Computed values

At the GGA-PBEsol level, AgBS2 (No. 122) shows a conventional cell volume (16 atoms) of 250.9 Å³. At the GGA-PBEsol level, Al2C3Zr5 (No. 166) shows a conventional cell volume (hexagonal axes, 30 atoms) of 486.0 Å³ and a volume per atom of 16.20 Å³. At the GGA-PBEsol level, Al5GaN4As2 (P31m) shows a volume of the conventional unit cell (12 atoms) of 168.0 Å³. According to r2SCAN+rVV10, Mg2MnN2 (C2/m) has a unit cell volume (20 atoms) of 233.8 Å³. At the AM05 level, zinc blende boron phosphide shows a unit cell volume (Z = 4) of 93.81 Å³. According to r2SCAN+rVV10, Se3Te6TlZn8 (No. 1) has a unit cell volume of 977.8 Å³ and a number of formula units Z of 2. According to r²SCAN, Ni2PdRhSn2 (No. 99) has a conventional cell volume (Z = 1) of 93.50 Å³. According to r²SCAN, K2O2Zn (No. 72) has a conventional cell volume (Z = 4) of 333.8 Å³ and a volume per atom of 16.69 Å³.